Simulation summary

GeRu2O7 [Fmmm]
functional: r2SCAN+rVV10
unit cell volume: 1041 Å³
number of atoms in the cell: 80
volume per atom: 13.01 Å³

CuSe2 [Pnnm]
functional: r²SCAN
unit cell volume: 117.4 Å³
number of formula units Z: 2
volume per atom: 19.57 Å³

AlB4P3As2 [R3m]
functional: PET-OMAD-S (machine-learned potential)
unit cell volume (hexagonal axes): 418.4 Å³
number of atoms in the cell: 30

Mg2AuGaSe4 [I-42m]
functional: PET-OMat-S+D3(BJ) (machine-learned potential)
unit cell volume (Z = 2): 401.0 Å³
volume per atom: 25.06 Å³

delta-WN [P-6m2]
functional: GGA-PBE
unit cell volume (2 atoms): 20.75 Å³

B19 WIr [Pmma]
functional: r²SCAN
unit cell volume (4 atoms): 59.48 Å³

Pt3HgTl2 [P6/mmm]
functional: r²SCAN
unit cell volume: 129.4 Å³
number of formula units Z: 1
volume per atom: 21.57 Å³

ScPd2Co [P4/mmm]
functional: MACE-MPA-0 (machine-learned potential)
unit cell volume: 61.13 Å³
number of formula units Z: 1

C4H9NS3 [P212121]
functional: HSE06+D3
unit cell volume: 824.5 Å³
number of formula units Z: 4

Ca4TiN4 [P-43m]
functional: HSEsol
unit cell volume (9 atoms): 130.2 Å³
volume per atom: 14.47 Å³

PdCoSi2 [P4mm]
functional: GGA-PBEsol
unit cell volume: 149.5 Å³
number of atoms in the cell: 12

Sr2ScTaO6 [P4/mmm]
functional: HSE
unit cell volume (Z = 1): 132.6 Å³

SrPdH4 [Immm]
functional: r2SCAN+D3(BJ)
unit cell volume: 144.4 Å³
number of atoms in the cell: 12
volume per atom: 12.04 Å³

rock-salt GaAs [Fm-3m]
functional: PBE+D3(BJ)
unit cell volume (8 atoms): 151.1 Å³

Mn2WO7 [P21/c]
functional: r2SCAN+U+rVV10
unit cell volume: 416.4 Å³
number of formula units Z: 4

K3Ta3O6(BO3)2 [P-62m]
functional: r²SCAN
unit cell volume (20 atoms): 262.0 Å³

Ba3LaMo3O12 [R3c]
functional: r2SCAN+U
unit cell volume (hexagonal axes): 2302 Å³
number of formula units Z: 6

HfZr4Se10 [P-3m1]
functional: r2SCAN+rVV10
unit cell volume: 383.0 Å³
number of formula units Z: 1

Tm3AlS6 [R-3]
functional: r²SCAN
unit cell volume (hexagonal axes, Z = 3): 687.6 Å³

ErCoSb [F-43m]
functional: GGA-PBEsol
unit cell volume: 240.1 Å³
number of atoms in the cell: 12
volume per atom: 20.01 Å³

NbMnAuSnSi [Cmc21]
functional: r²SCAN
unit cell volume: 363.8 Å³
number of atoms in the cell: 20

Nb5Co [Cmmm]
functional: r²SCAN
unit cell volume (Z = 2): 199.3 Å³
volume per atom: 16.61 Å³

Sc2HfCdC [P4/mmm]
functional: HSE
unit cell volume: 92.61 Å³
number of atoms in the cell: 5

WC-type HfS
functional: GGA-PBEsol
unit cell volume (Z = 1): 33.28 Å³